Computed values

trigonal HgZn3S3Te (P3m1, no. 156) / r2SCAN+D4 / conventional cell volume (8 atoms): 182.0 Å³
WNi5PtCu5 (Cm) / SevenNet-l3i5 (machine-learned potential) / conventional cell volume (Z = 2): 290.7 Å³
triclinic LaLuB2O6 (P-1, no. 2) / r²SCAN / conventional cell volume (Z = 3): 345.6 Å³ / volume per atom: 11.52 Å³
HgHf2Ti (P4/mmm) / DFT-LDA / conventional cell volume: 76.32 Å³ / number of atoms in the cell: 4
hexagonal molybdenum mononitride (P63/mmc, no. 194) / rMS-RPBEl / conventional cell volume (8 atoms): 80.18 Å³
chalcopyrite zinc germanium nitride / HSE / conventional cell volume: 181.7 Å³ / number of formula units Z: 4 / volume per atom: 11.35 Å³
BaY2CuO5 (Pnma) / HSE / conventional cell volume (Z = 4): 490.7 Å³
rhombohedral Ca3Ga4As (R-3m, no. 166) / r²SCAN / conventional cell volume (hexagonal axes): 1088 Å³ / number of formula units Z: 6